PBEsol with the coupling to phonons gives BeLaSi3Th (No. 25) a linear specific heat coefficient of 8.30 mJ/(mol K²).

derived from perturbation theory for the dielectric response (r²SCAN) gives thallium indium disulfide-III a maximum principal refractive index n_max of 3.23 and an average transverse effective charge of indium of 4.05 e.